- Tl2CuCoCl6 [I4/m]: r²SCAN+U+rVV10 (remark: the magnetic order is undecided) net moment 2.0 μB/formula unit
- CsMnF4 [Pbam, #55]: DFT (r2SCAN) (remark: the magnetic order is undecided) net moment 4.00 μB/formula unit
- Tm3Mg5Pd8 [Pm-3m, #221]: DFT (r2SCAN) (remark: 4f moments left out) net moment 0.00 μB/formula unit
- CoCrCl6 [R-3, #148]: DFT (PBEsol) (remark: another spin order may be lower) net moment 1.00 μB/formula unit
- Sr3O2(SO4) [Ccce, #68]: r²SCAN+rVV10 net moment 0.00 μB/formula unit
- CrPt3Te8 [C2/m, #12]: BEEF-vdW (remark: other calculations of this phase find no net moment) net moment 2.83 μB/formula unit
- Ba2SrTi3O9 [P-1, #2]: hybrid DFT (HSE06) net moment 0.00 μB/formula unit
- CsDySeS [P63mc, #186]: r²SCAN+rVV10 (remark: 4f moments left out) net moment 0.00 μB/formula unit